| Crystal | Symmetry | Case | Method | Remark | Result |
|---|---|---|---|---|---|
| Ni-In-Sn compound Ni₄InSn₆ | I4̄2m | - | r2SCAN | - | resistivity × MFP, worst axis 14.9 ×10⁻¹⁶ Ω m² |
| MoIr₂Si₂ (molybdenum iridium silicide) | P3̄m1 | - | HSE06 | - | calculated Eg 0.00 eV |
| AgSeCl4 | C2/c | - | r2SCAN+rVV10 | - | E_above_hull 83 meV/atom; atomization energy per atom 2.32 eV atom⁻¹; ρ 3.63 g cm⁻³ |
| CaNi4Zn | P-6m2 | - | r2SCAN | - | volume dependence of the magnetic moment, ∂ln m/∂ln V 2.63; modulus of hydrostatic compression 124 GPa |
| BaSn4Te5 | Immm | - | r2SCAN+rVV10 | - | mean net atomic charge of Ba from Bader analysis 1.35 e; mean net atomic charge of Sn from Bader analysis 0.71 e; mean net atomic charge of Te from Bader analysis -0.84 e |
| NbWS₂Te₂ | P6̄m2 | using the TiWS₂Te₂ cell parameters | HSE06 | - | average DOS within approximately ±0.2 eV of the Fermi level 0.603 states/eV per atom |
| Ca2FeTaO6 | P21/c | - | HSE06 | - | calculated Eg 3.69 eV |
| La-In-Bi compound La₅In₂Bi₂ | Cmce | - | r2SCAN+rVV10 | - | unscreened plasma frequency 1.12 eV; rms electron group velocity at EF 1.55 ×10⁵ m/s; ρ0 × λ 66.8 ×10⁻¹⁶ Ω m²; smallest principal plasma frequency 1.01 eV; ħω_p (max) 1.21 eV; ρλ along the most favorable axis 58.9 ×10⁻¹⁶ Ω m² |
| ordered GeSe₀.₂₅S₀.₇₅ | P1̄ | nitrogen-for-selenium substitution | r2SCAN+rVV10 with HSE06 band edges | further charges may be stable | charge-state transition level (0/-) referenced to the VBM 0.19 eV; charge-state transition level (0/-) under the CBM 1.44 eV |
| Y3Rh2Pd | P4/mmm | - | r2SCAN | - | resistivity × MFP, worst axis 15.0 ×10⁻¹⁶ Ω m² |
| Ti-Pd compound Ti₅Pd₃ | P4/mmm | (1 1 0) facet, thickness t = 4.1 Å | HSE06 | - | average DOS within approximately ±0.2 eV of the Fermi level 0.708 states/eV per atom |
| interface of Si with Si₀.₀₃₁₂₅Ge₀.₉₆₈₇₅, pseudomorphic on Si₀.₃₇₅Ge₀.₆₂₅(001) | - | - | HSE06+SOC | - | conduction band lineup (Si₀.₀₃₁₂₅Ge₀.₉₆₈₇₅ measured from Si) 0.705 eV; valence band lineup (Si measured from Si₀.₀₃₁₂₅Ge₀.₉₆₈₇₅) -0.688 eV; calculated band gap of Si 0.711 eV; calculated band gap of Si₀.₀₃₁₂₅Ge₀.₉₆₈₇₅ 0.729 eV |
| Sc₂VAsO₈ | Amm2 | +2.25% equibiaxial strain in (001) | r2SCAN | doubtful: two programs disagree under PBEsol | E_strain 7.294 meV/atom |
| PtP2O7 | P-1 | - | r2SCAN shifted to the HSE06 gap | - | direct absorption onset at α = 1 μm⁻¹ 3.65 eV; calculated absorption threshold measured from the band-gap energy 0.31 eV; direct absorption onset at α = 10 μm⁻¹ 4.20 eV; α_direct at λ = 589 nm 0.00 per μm; ideal solar cell efficiency for a 0.5 μm thick absorber with direct absorption only 0.7 % |
| tetragonal PdS(1 0 0) | - | Pd termination above 2 S, from the bulk band edges | r2SCAN | - | surface ionization energy 6.10 eV |
| C49 HfSi₂ | Cmcm | - | r2SCAN | - | vF (rms) 6.67 10⁵ m/s; plasma frequency along the a axis 4.16 eV; plasma energy along the b direction 2.66 eV; Drude plasma frequency for E ∥ c 4.67 eV |
| Ca-Mg compound CaMg | Pm3̄m | - | r2SCAN | - | distance between the nearest calcium and magnesium atoms 3.44 angstrom |
| HfTiSn4 | I422 | - | PET-OMat-S (machine-learned potential) | - | volume per atom 24.1 Å³/atom |
| W-Rh-Ir-Pt compound WRh₄Ir₂Pt₂ | C2/m | - | r2SCAN | - | elastic constant C46 0.8 GPa |
| SrCaSnN | Cmcm | - | r2SCAN | - | N(EF) including spin-orbit coupling 0.16 per eV per atom |
| TaW2Mo | Immm | - | r2SCAN | - | resistivity × MFP, worst axis 10.5 ×10⁻¹⁶ Ω m² |
| CaLu₂O₄ (calcium lutetium oxide) | Pnma | evaluated at temperature T = 300 K | r2SCAN | - | median vg (heat carriers, lowest-κ direction) 2.1 km/s; median phonon lifetime (heat-carrying modes, minimum-κ direction) 15 ps |
| Mn3Co7 | P4/mmm | (101) surface, 4.8 Å film | HSE06 | not the ground state; doubtful | E_vac − EF 4.14 eV |
| IrP₂O₅ | P1 | - | r2SCAN+rVV10 | - | enthalpy of formation -1.80 eV atom⁻¹ |
| AgIn₅Se₈ (silver indium selenide) | P4̄2m | selenium self-interstitial | r2SCAN+rVV10 with HSE06 band edges | further charges may be stable | number of unpaired electrons (q = +2) 0.00; number of unpaired electrons (q = +1) 1; number of unpaired electrons (q = 0) 0.00 |
| AgMg2AlSe4 | I-42m | Cr on Mg's site | r2SCAN+rVV10 with HSE06 band edges | - | photoluminescence linewidth at 300 K for recombination of a conduction-band electron with the defect in charge state +1 0.32 eV |
| NaMg2AlS4 | I-42m | - | PBEsol | - | lowest optical-branch frequency at the BZ center (negative for an imaginary mode) 107.1 cm-1; average high-frequency dielectric constant 4.134; static refractive index n(0) averaged over directions 2.033; birefringence (ne − no) 0.018 |
| CuAl(SO₄)₂ | C2/m | - | r2SCAN | - | conduction-band effective mass 0.66 m₀ |
| CsSr2PaO5 | Immm | - | r2SCAN shifted to the HSE06 gap | - | direct absorption onset at α = 1 μm⁻¹ 5.51 eV; calculated absorption threshold measured from the band-gap energy 0.34 eV; direct absorption onset at α = 10 μm⁻¹ 5.90 eV; α_direct at λ = 589 nm 0.00 per μm; ideal solar cell efficiency for a 0.5 μm thick absorber with direct absorption only 0.0 % |
| Im-3m Li(100) on I4/mcm W2B(001) | - | - | r2SCAN+rVV10 | - | ideal work of separation 2.30 J m⁻²; shortest interatomic distance across the interface 2.40 angstrom; CPD -2.09 eV |
| non-crystalline Ta₀.₄₄Zr₀.₃₃Al₀.₂₃O₂.₁₀₅ | - | - | r2SCAN+rVV10 | a learned potential made the glass | average Born dynamical charge of aluminum 3.14 e; average Born dynamical charge of oxygen -2.37 e; average Born dynamical charge of tantalum 5.83 e; average Born dynamical charge of zirconium 5.18 e |
| C5H9N3O2 | P21/c | - | r2SCAN+rVV10 shifted to the HSE06 gap | - | long-wavelength refractive index 1.62; ε∞ 2.61; 589 nm refractive index 1.64; long-wavelength birefringence 0.192; Δn(589 nm) 0.204; Abbe number 47 |